Calculations on cubic MgMo$_2$S$_4$ [Fd-3m] with HSE06 yield a unit-cell volume (Z = 8) of 1055 Å³.

Calculations on tetragonal AgAuRe$_2$O$_8$ [I-4] with PBEsol yield a unit-cell volume (Z = 2) of 324.6 Å³.

With SevenNet-0 (machine-learned potential), we obtain for orthorhombic Al$_2$SeS [Pmn2$_1$] (remark: doubtful: it relaxed to a cell whose proportions differ from the given one's by over 8%) a unit-cell volume of 200.4 Å³, a number of atoms in the cell of 8 and a volume per atom of 25.05 Å³.

Calculations on ThIr3B [Pm-3m] with r2SCAN yield a unit-cell volume (5 atoms) of 79.10 Å³.

Calculations on Na2HgSnCl6 [R3] with r2SCAN+rVV10 yield a unit-cell volume (hexagonal axes) of 779.4 Å³ and a number of formula units Z of 3.

With r2SCAN, we obtain for cubic Ca$_3$InO [Pm-3m] a unit-cell volume (5 atoms) of 114.7 Å³.

With AM05, we obtain for TiNb2V [F-43m] a unit-cell volume (Z = 4) of 259.5 Å³ and a volume per atom of 16.22 Å³.

Calculations on Ga5N3S3 [Pmm2] with PBEsol yield a unit-cell volume of 163.1 Å³ and a number of atoms in the cell of 11.

Calculations on cubic NaAg$_2$AlH$_6$ [Fm-3m] with PET-MAD-S 1.6 (machine-learned potential) yield a unit-cell volume of 422.4 Å³, a number of atoms in the cell of 40 and a volume per atom of 10.56 Å³.

With r2SCAN, we obtain for orthorhombic YbP$_2$O$_4$Cl [Imma] a unit-cell volume (32 atoms) of 747.2 Å³.

With r2SCAN, we obtain for tetragonal HfTi$_3$Pt$_{18}$In$_2$ [I4mm] a unit-cell volume of 750.3 Å³ and a number of formula units Z of 2.

Calculations on trigonal CeZrReOs$_3$ [P-3m1] with PBE yield a unit-cell volume of 214.2 Å³, a number of atoms in the cell of 12 and a volume per atom of 17.85 Å³.